Computed values

- chalcopyrite CuBTe$_2$: PET-OMAD-S (machine-learned potential) lowest Γ-point phonon frequency excluding acoustic modes (imaginary reported as negative) 66.93 cm^-1, orientation-averaged linear thermal expansion coefficient α$_L$(300 K) 7.296 ×10⁻⁶ K⁻¹, macroscopic Grüneisen parameter at 300 K 1.004, constant-pressure heat capacity at 300 K 87.68 J/(mol K), entropy at 298.15 K 124.04 J/(mol K)
- tetragonal VMoPd$_4$ (#123): DFT-r2SCAN ΔE$_{hull}$ 23 meV/atom, cohesive energy of the solid 4.63 eV per atom, DOS at the Fermi level 0.65 per eV per atom, bare electronic specific heat coefficient γ 9.12 mJ/(mol K²), crystallographic density D$_x$ 10.74 g/cm^3
- Ti2InN (P63/mmc): DFT-r2SCAN S$_{vib}$ at 50 K 5.6 J/(mol K), S$_{vib}$ at 100 K 23.6 J/(mol K), S$_{vib}$ at 200 K 61.6 J/(mol K), S$_{vib}$ at 298 K 92.4 J/(mol K), S$_{vib}$ at 600 K 155.2 J/(mol K), S$_{vib}$ at 1000 K 204.4 J/(mol K)
- cubic TiTaFeCo (#216): PBEsol+DMFT electronic specific heat coefficient C$_{el}$/T 25.408 mJ/(mol K²)
- tetragonal BaCu$_2$GaSn (#129): DFT-r2SCAN ΔE$_{hull}$ 134 meV/atom, cohesive energy of the solid 3.47 eV per atom, DOS at the Fermi level 0.49 per eV per atom, bare electronic specific heat coefficient γ 5.75 mJ/(mol K²), crystallographic density D$_x$ 6.84 g/cm^3, formation energy with SOC -0.282 eV per atom
- La2Pt6CuB (#166): DFT-r2SCAN ΔE$_{hull}$ 34 meV/atom, cohesive energy of the solid 6.09 eV per atom, DOS at the Fermi level 0.32 per eV per atom, bare electronic specific heat coefficient γ 7.6 mJ/(mol K²), crystallographic density D$_x$ 13.83 g/cm^3, formation energy with SOC -0.849 eV per atom
- Fe2AgS3 (P21/c): PBEsol+DMFT electronic specific heat coefficient C$_{el}$/T 13.614 mJ/(mol K²)
- CuAg4In (P4/mmm): DFT-r2SCAN ΔE$_{hull}$ 82 meV/atom, cohesive energy of the solid 2.92 eV per atom, DOS at the Fermi level 0.29 per eV per atom, bare electronic specific heat coefficient γ 4.08 mJ/(mol K²), crystallographic density D$_x$ 9.80 g/cm^3
- monoclinic Ca$_2$Ag$_2$Au (#12): DFT-r2SCAN ΔE$_{hull}$ 46 meV/atom, cohesive energy of the solid 3.13 eV per atom, DOS at the Fermi level 0.40 per eV per atom, bare electronic specific heat coefficient γ 4.70 mJ/(mol K²), crystallographic density D$_x$ 6.73 g/cm^3, formation energy with SOC -0.465 eV per atom
- trigonal Ru$_3$AlNi$_2$ (#156): PBEsol+DMFT electronic specific heat coefficient C$_{el}$/T 13.398 mJ/(mol K²)
- MoP (P-6m2): DFT-r2SCAN entropy at 298.15 K 41.24 J/(mol K)
- Ta3Nb2CN4 (P3m1): PBEsol+DMFT electronic specific heat coefficient C$_{el}$/T 6.78 mJ/(mol K²)
- monoclinic La$_2$Br$_5$ (#11): r²SCAN+rVV10 S$_{vib}$ at 50 K 51.1 J/(mol K), S$_{vib}$ at 100 K 131.6 J/(mol K), S$_{vib}$ at 200 K 239.4 J/(mol K), S$_{vib}$ at 298 K 306.6 J/(mol K), S$_{vib}$ at 600 K 427.0 J/(mol K), S$_{vib}$ at 1000 K 515.9 J/(mol K)
- monoclinic FePSe (#14): DFT-r2SCAN isochoric heat capacity C$_V$ at T = 50 K 5.7 J/(mol K), isochoric heat capacity C$_V$ at T = 100 K 26.1 J/(mol K), isochoric heat capacity C$_V$ at T = 200 K 54.3 J/(mol K), isochoric heat capacity C$_V$ at T = 298 K 64.2 J/(mol K), isochoric heat capacity C$_V$ at T = 600 K 72.0 J/(mol K), isochoric heat capacity C$_V$ at T = 1000 K 73.8 J/(mol K)
- cubic Ti$_3$NbN$_4$ (#221), at: R: r²SCAN, harmonic, at constant volume harmonic heat capacity C$_V$ at 298 K (r2SCAN) 152.0 J/(mol K)
- hexagonal ScAl$_3$B$_8$ (#191): DFT-r2SCAN orientation-averaged linear thermal expansion coefficient α$_L$(300 K) 9.058 ×10⁻⁶ K⁻¹, macroscopic Grüneisen parameter at 300 K 1.768, constant-pressure heat capacity at 300 K 192.5 J/(mol K), entropy at 298.15 K 142.3 J/(mol K)